Computed values

* In4Al3GaSe12 in R3: GGA-PBE volume of the conventional unit cell (hexagonal axes) 1432 Å³, number of atoms in the cell 60
* AuAlS2 in R-3m: PET-OMAD-S (machine-learned potential) volume of the conventional unit cell (hexagonal axes) 227.7 Å³, number of atoms in the cell 12
* Ni5Sn in Cmmm: r²SCAN volume of the conventional unit cell 141.8 Å³, number of atoms in the cell 12
* uranium plutonium sulfide (UPu2S6) in Immm: r²SCAN volume of the conventional unit cell (18 atoms) 408.6 Å³, volume per atom 22.70 Å³